First-principles data

Within r2SCAN, AlNi9Mn2 (space group P4/mmm, #123) is found to have an electric field gradient V_zz at Mn of 0.06 ×10²¹ V/m², a η_Q(Mn) of 0.00, a magnitude of e²qQ/h at the Mn site of 0.474 MHz, a highest nuclear quadrupole resonance frequency of manganese of 0.142 MHz, an electric field gradient V_zz at Al of -0.08 ×10²¹ V/m² and a η_Q(Al) of 0.00. Within r2SCAN, ordered Zr0.75Ti0.25O2 (space group I-42m, #121) is found to have a maximum polar LO phonon wavenumber of 799 cm^-1.